Simulation summary

CuFeCrTe4 [#91] / r2SCAN meta-GGA / field gradient Vzz (Cr): -0.59 ×10²¹ V/m² / field gradient's asymmetry (Cr): 0.05 / quadrupole coupling size (Cr): 2.13 MHz / highest NQR line (Cr): 1.07 MHz
Rb2BaThSe4 [#10] / r2SCAN+rVV10 / field gradient Vzz (Ba): 7.37 ×10²¹ V/m² / field gradient's asymmetry (Ba): 0.83 / quadrupole coupling size (Ba): 42.0 MHz / highest NQR line (Ba): 23.3 MHz / field gradient Vzz (Th): 19.1 ×10²¹ V/m² / field gradient's asymmetry (Th): 0.97
SrZnOTe [Cmc21] / r2SCAN meta-GGA / field gradient Vzz (Sr): -8.43 ×10²¹ V/m² / field gradient's asymmetry (Sr): 0.79 / quadrupole coupling size (Sr): 62.2 MHz / highest NQR line (Sr): 9.81 MHz / field gradient Vzz (Zn): -8.03 ×10²¹ V/m² / field gradient's asymmetry (Zn): 0.14
Ba2Ag6ZnSn [#166] / r2SCAN meta-GGA / field gradient Vzz (Ba): -4.18 ×10²¹ V/m² / field gradient's asymmetry (Ba): 0.00 / quadrupole coupling size (Ba): 23.8 MHz / highest NQR line (Ba): 11.9 MHz / field gradient Vzz (Ag): -8.82 ×10²¹ V/m² / field gradient's asymmetry (Ag): 0.42
CsPbPaS4 [#74] / r2SCAN+rVV10 / field gradient Vzz (Cs): 6.42 ×10²¹ V/m² / field gradient's asymmetry (Cs): 0.70 / quadrupole coupling size (Cs): 0.532 MHz / highest NQR line (Cs): 0.108 MHz / field gradient Vzz (Pb): 13.3 ×10²¹ V/m² / field gradient's asymmetry (Pb): 0.24
Sc6SbSe3 [P21/m] / r2SCAN meta-GGA / field gradient Vzz (Sb): -10.4 ×10²¹ V/m² / field gradient's asymmetry (Sb): 0.27 / quadrupole coupling size (Sb): 137 MHz / highest NQR line (Sb): 40.4 MHz
tin selenide [#107] / r2SCAN+rVV10 / field gradient Vzz (Sn): -1.12 ×10²¹ V/m² / field gradient's asymmetry (Sn): 0.00 / field gradient Vzz (Se): 0.47 ×10²¹ V/m² / field gradient's asymmetry (Se): 0.00
TlInCr2O8 [#164] / r2SCAN meta-GGA / field gradient Vzz (Cr): -0.62 ×10²¹ V/m² / field gradient's asymmetry (Cr): 0.00 / quadrupole coupling size (Cr): 2.23 MHz / highest NQR line (Cr): 1.12 MHz
MgFe4Al8 [#139] / r2SCAN meta-GGA / field gradient Vzz (Mg): 0.52 ×10²¹ V/m² / field gradient's asymmetry (Mg): 0.00 / quadrupole coupling size (Mg): 2.51 MHz / highest NQR line (Mg): 0.754 MHz / field gradient Vzz (Fe): -3.25 ×10²¹ V/m² / field gradient's asymmetry (Fe): 0.17
Li2CoCrO4 [#10] / r2SCAN+U / field gradient Vzz (Co): 0.73 ×10²¹ V/m² / field gradient's asymmetry (Co): 0.74 / quadrupole coupling size (Co): 7.38 MHz / highest NQR line (Co): 1.49 MHz / field gradient Vzz (Cr): 1.03 ×10²¹ V/m² / field gradient's asymmetry (Cr): 0.82
neodymium dioxymonocyanamide [#164] / r2SCAN meta-GGA / field gradient Vzz (C): -4.14 ×10²¹ V/m² / field gradient's asymmetry (C): 0.00 / field gradient Vzz (O): -0.49 ×10²¹ V/m² / field gradient's asymmetry (O): 0.00 / quadrupole coupling size (O): 0.305 MHz / highest NQR line (O): 0.091 MHz
Hf2PtAl3 [#194] / r2SCAN meta-GGA / field gradient Vzz (Al): 1.10 ×10²¹ V/m² / field gradient's asymmetry (Al): 0.38
Nb6RuPd [#139] / r2SCAN meta-GGA / field gradient Vzz (Ru): -13.1 ×10²¹ V/m² / field gradient's asymmetry (Ru): 0.00 / quadrupole coupling size (Ru): 146 MHz / highest NQR line (Ru): 43.8 MHz / field gradient Vzz (Pd): -7.46 ×10²¹ V/m² / field gradient's asymmetry (Pd): 0.00
Mg2SnCl6 [#162] / r2SCAN+rVV10 / field gradient Vzz (Mg): 0.08 ×10²¹ V/m² / field gradient's asymmetry (Mg): 0.00 / quadrupole coupling size (Mg): 0.385 MHz / highest NQR line (Mg): 0.115 MHz / field gradient Vzz (Sn): -0.87 ×10²¹ V/m² / field gradient's asymmetry (Sn): 0.00
CaAl4S7 [Pmn21] / r2SCAN meta-GGA / field gradient Vzz (Ca): -1.72 ×10²¹ V/m² / field gradient's asymmetry (Ca): 0.70 / quadrupole coupling size (Ca): 1.70 MHz / highest NQR line (Ca): 0.345 MHz
PrVGe3 [P63/mmc] / r2SCAN meta-GGA / field gradient Vzz (V): -0.77 ×10²¹ V/m² / field gradient's asymmetry (V): 0.00 / quadrupole coupling size (V): 0.971 MHz / highest NQR line (V): 0.208 MHz / field gradient Vzz (Ge): 2.74 ×10²¹ V/m² / field gradient's asymmetry (Ge): 0.49